When Al4Ni3Co in Im-3m is calculated with MEAM (force field), the volume of the unit cell is 190.2 Å³ and the number of atoms in the cell is 16.

We ran DFT-r2SCAN on Ag2Mg2Sr3As4 in P-3m1 and found that its unit cell volume (11 atoms) is 275.8 Å³ and its volume per atom is 25.07 Å³.

We ran DFT-HSE06 on Mg5Se4Te in R3m and found that its cell volume (hexagonal axes) is 832.4 Å³, its number of formula units Z is 3 and its volume per atom is 27.75 Å³.

When Sn4Ni2Sc3 in C2/m is calculated with DFT-r2SCAN, the unit cell volume (Z = 2) is 366.5 Å³.

When PtCoZr2 in Pmc2_1 is calculated with DFT-r2SCAN, the volume of the unit cell is 141.7 Å³ and the number of formula units Z is 2.

We ran DFT-r2SCAN on tetragonal WSi2 in I4/mmm and found that its volume of the conventional unit cell (Z = 2) is 80.52 Å³ and its volume per atom is 13.42 Å³.

When Cd2SSe in P-6m2 is calculated with DFT-PBEsol, the unit cell volume is 85.56 Å³ and the number of formula units Z is 1.

We ran HSE06+D3(BJ) on ZrW3S6Te2 in Imm2 and found that its unit cell volume is 464.3 Å³ and its number of formula units Z is 2.

We ran DFT-PBE on In2Te5 in I4/m and found that its unit cell volume is 527.5 Å³, its number of formula units Z is 2 and its volume per atom is 37.68 Å³.

We ran AM05 on V2NbHfTa2C4 in Pm and found that its cell volume (Z = 1) is 119.9 Å³ and its volume per atom is 11.99 Å³.

When AgAu2 in Immm is calculated with PET-OMat-S (machine-learned potential), the volume of the unit cell (Z = 2) is 107.3 Å³.

We ran r²SCAN+rVV10 on NiTaSi3 in Cmmm and found that its volume of the conventional unit cell (20 atoms) is 280.5 Å³ and its volume per atom is 14.03 Å³.

We ran rev-vdW-DF2 on cubic MnTlCl3 and found that its cell volume V is 122.8 Å³, its number of atoms in the cell is 5 and its volume per atom is 24.55 Å³.

We ran DFT-r2SCAN on Pd2Li3H2F in I4/mmm and found that its cell volume V is 155.4 Å³ and its number of atoms in the cell is 16.

When ZrMoS4 in Cm is calculated with optB88-vdW, the unit cell volume is 241.6 Å³, the number of atoms in the cell is 12 and the volume per atom is 20.14 Å³.

When Mn2NdLaAs2Te2 in P2_1/m is calculated with r²SCAN+rVV10, the unit cell volume (Z = 2) is 431.0 Å³.